| Compound | Space group | Functional | ΔE$_{f}$ [eV/atom] |
|---|---|---|---|
| Mn$_{2}$O$_{2}$F | No. 74 | r²SCAN | -2.28 |
| PdBrF | No. 4 | r2SCAN+rVV10 | -0.87 |
| strontium copper phosphide SrCuP | No. 194 | r2SCAN+rVV10 | -0.96 |
| MgCoO$_{5}$As | No. 15 | r2SCAN+U | -1.79 |